Computed values

Task: estimate the PBEsol with the coupling to phonons result for calcium nickel nitride (CaNiN) (#131).
Answer: Sommerfeld coefficient γ 3.28 mJ/(mol K²)